* YSi (Pnma, no. 62): r2SCAN meta-GGA average Bader charge of Y 1.50 e, average Bader charge of Si -1.50 e
* TiNi2Ru (P4/mmm, no. 123): r2SCAN meta-GGA average Bader charge of Ti 1.45 e, average Bader charge of Ni -0.38 e, average Bader charge of Ru -0.68 e